Q: What does DFT-HSE06 give for Cd3PCl3 [Pm]?
A: The softest optical mode frequency at q = 0 (negative if unstable) is 33.07 cm^-1.

Q: What does DFT-r2SCAN give for PrNiZn [No. 189]?
A: The plasma frequency is 3.56 eV, the root-mean-square Fermi velocity is 3.67 ×10⁵ m/s, the electrical resistivity times electron MFP is 15.6 ×10⁻¹⁶ Ω m², the plasma frequency along the direction where it is lowest is 3.01 eV, the ω$_p$,max is 4.46 eV and the resistivity × MFP along the best axis is 9.99 ×10⁻¹⁶ Ω m².

Task: estimate the r²SCAN with hybrid band edges result for a-Nd$_{0.6}$Sc$_{0.4}$O$_{1.5}$ deposited on 4H-SiC (remark: a learned potential made the glass; this method failed a lab check: barrier for electrons; 4f levels left out).
Answer: conduction band discontinuity (insulator relative to the semiconductor) 0.0800 eV

Task: estimate the DFT-HSE06 result for CeIrAl$_4$Sn$_2$ [No. 123].
Answer: theoretical band-gap energy 0.00 eV

Task: estimate the DFT-r2SCAN result for Ca$_6$Ag$_2$In [No. 71].
Answer: Ag 4d PDOS per atom integrated over occupied states 9.9, Ag 4d-band center vs. E$_F$ (occupied states) -5.15 eV, In 5s PDOS per atom integrated over occupied states 1.7, In 5s-band center vs. E$_F$ (occupied states) -5.06 eV, In 5p PDOS per atom integrated over occupied states 3.7 and In 5p-band center vs. E$_F$ (occupied states) -1.12 eV

Task: estimate the DFT-HSE06 result for K$_2$CdP$_2$O$_7$ [No. 15].
Answer: theoretical band-gap energy 5.91 eV

Task: estimate the bond-order (force field) result for Cd$_2$Zn$_3$Te$_5$ [No. 119] (applied [100]–[001] shear of +1.2%) (remark: without LO-TO splitting).
Answer: highest optical phonon frequency at Γ 237 cm^-1

Task: estimate the r²SCAN+rVV10 result for Cu$_3$Au(111) on Si$_3$N$_4$(10$\bar{1}$0) (β-silicon nitride structure).
Answer: interfacial separation 1.95 angstrom